Simulation summary

Within r²SCAN, Au5Ba8Ge (I-4) is found to have a formation energy per atom of -0.7 eV/atom.